K3Ac3PaS8 (space group R-3m); r2SCAN+rVV10 shifted to the HSE06 gap; ordinary refractive index at 589 nm: 2.17; index of refraction along c at a wavelength of 589 nm: 2.01
Mn2Sr2RaSi4O14 (space group C2); r2SCAN+U shifted to the HSE06 gap; long-wavelength limit of the optical refractive index n_∞: 1.76; optical dielectric constant: 3.10; n(589 nm): 1.79; Δn(λ → ∞): 0.066; 589 nm birefringence: 0.078; Abbe's number: 38
Sc3S4 (space group C2/m); r²SCAN; Sc-projected mean phonon frequency: 204 cm-1; S-projected mean phonon frequency: 252 cm-1
Cr-Pt-In compound CrPt9In2 (space group P4/mmm); r²SCAN; nearest-neighbour Cr–Pt distance: 2.74 Å; smallest platinum–platinum separation d_min: 2.74 Å; nearest-neighbour Pt–In distance: 2.81 Å
Rb3U2NpO9 (space group P-3m1); r²SCAN; heat of formation: -3.11 eV atom⁻¹
Na2Cu4S3 (space group C2/m), interstitial H, in the growth that favours it most; r2SCAN with HSE06 band edges; defect formation energy at mid-gap: 1.42 eV
Ca2TiReO6 (calcium titanium rhenium oxide) (space group P21/m); r²SCAN; mean Re spin magnetic moment including the spin polarization it induces: 2.47 μB
KTl3F6 (potassium thallium fluoride) (space group P21/c); r²SCAN; calculated E_g (direct): 3.47 eV; calculated band gap with SOC: 3.44 eV
Ba3RhN3 (space group P63/m); HSE; calculated band-gap energy: 0.00 eV
Sr2LaTaN4 (space group Pmn21); r²SCAN; maximum Pockels coefficient r_max: 7.48 pm/V; max. electro-optic FOM (n³r): 94.8 pm/V; largest n³r divided by the dielectric constant along the field: 5.97 pm/V
BiHgSbS4 (space group C2/m); r2SCAN+rVV10 shifted to the HSE06 gap; principal refractive index at 589 nm (axis inclined 15° to c): 3.50; n(589 nm) at 14° from the a axis: 3.71; n (E ∥ b, λ = 589 nm): 3.84
Ga3AlP4 (space group P-43m), Ga vacancy; r2SCAN with HSE06 band edges; ZPL (e⁻ capture at q = -1): 1.21 eV; lattice relaxation energy for electron capture by the -1 charge state: 0.23 eV; ⟨ħω⟩ (e⁻ capture, initial q = -1): 27 meV; lower bound on the Huang–Rhys factor S for electron capture in charge state -1: 8.6; classical barrier height E_b for radiationless electron capture at defect charge -1: 1.02 eV; luminescence band maximum for radiative capture of an electron by the defect with charge -1: 0.97 eV
stillwellite-type lead borophosphate, (10-10) surface; r²SCAN; surface IP: 7.56 eV
BaEuMgSb2 (barium europium magnesium antimonide) (space group Cmc21); r2SCAN+rVV10; single-crystal elastic constant C44: 16.3 GPa; single-crystal elastic constant C55: 30.5 GPa; single-crystal elastic constant C66: 36.7 GPa
MgAg6Ga5 (space group C2/m); r²SCAN; Ag 4d electron count per atom (filled states): 9.8; occupied Ag 4d band center relative to the Fermi level: -5.36 eV; Ga 4s electron count per atom (filled states): 1.3; occupied Ga 4s band center relative to the Fermi level: -6.12 eV; Ga 4p electron count per atom (filled states): 2.4; occupied Ga 4p band center relative to the Fermi level: -3.81 eV
SrAgAs (space group P63/mmc), electrons; r2SCAN + SOC (remark: The undoped crystal's own electrons and holes change the coefficient by 10 μV/K or more up to 10¹⁸ per cm³ at 600 K and up to 10¹⁹ at 900 K, and the second set's often at heavier doping and lower temperature too. Those values hang on the gap, and on giving electrons and holes the same relaxation time. r2SCAN usually makes a gap too narrow. HSE06 gives these bands a gap of 0.32 eV); maximum power factor per unit relaxation time (PF/τ) at 300 K: 9.0 ×10¹⁰ W/(m K² s); maximum power factor per unit relaxation time (PF/τ) at 600 K: 32 ×10¹⁰ W/(m K² s); maximum power factor per unit relaxation time (PF/τ) at 900 K: 71 ×10¹⁰ W/(m K² s)
Rb2Ca3Br8 (rubidium calcium bromide) (space group C2/m); r²SCAN; r²SCAN bandgap excluding SOC: 5.25 eV
Ba-Mg-Ir compound BaMg3Ir (space group Pm-3m); r²SCAN; spectral reflectance R(λ) at 450 nm: 49 %; spectral reflectance R(λ) at 550 nm: 42 %; spectral reflectance R(λ) at 633 nm: 38 %; spectral reflectance R(λ) at 650 nm: 37 %
Ta2NbSb (tantalum niobium antimonide) (space group Ama2); SevenNet-0 (machine-learned potential); volume: 18.6 Å³ per atom
MnCmO4 (space group I41/amd); HSE; calculated band-gap energy: 2.97 eV
arsenopyrite-type FeAsTe, absolute temperature 300 K; r²SCAN; median free path ℓ of the phonons that carry heat: 94 nm; thermal-conductivity-weighted median phonon group velocity: 3.0 km s⁻¹; thermal-conductivity-weighted median phonon lifetime: 29 ps
2H-tungsten diselenide, vacancy–molybdenum defect pair (V_W–Mo_W); HSE; binding energy E_b for Mo_W (q = 0) + V_W (q = 0) → (Mo_W–V_W) (q = 0) (energy cost of separating the pair): 0.01 eV; binding energy E_b for Mo_W (q = 0) + V_W (q = -1) → (Mo_W–V_W) (q = -1) (energy cost of separating the pair): 0.03 eV; binding energy E_b for Mo_W (q = 0) + V_W (q = -2) → (Mo_W–V_W) (q = -2) (energy cost of separating the pair): 0.05 eV; binding energy E_b for Mo_W (q = 0) + V_W (q = -3) → (Mo_W–V_W) (q = -3) (energy cost of separating the pair): 0.10 eV
monoclinic Ga2O3 (100) covered by Ba2SnO4 (001); r2SCAN+rVV10; interface separation energy: 0.822 J/m²; minimum interfacial distance: 1.98 Å; interface dipole potential step ΔV: -2.31 eV
Ni-Rh-Ir compound NiRhIr (space group I4mm); r²SCAN; nickel electric field gradient (V_zz): 2.81 ×10²¹ V/m²; Ni-site field-gradient asymmetry parameter: 0.00; size of the Ni NMR quadrupolar coupling C_Q: 11.0 MHz; highest-frequency Ni NQR line: 5.51 MHz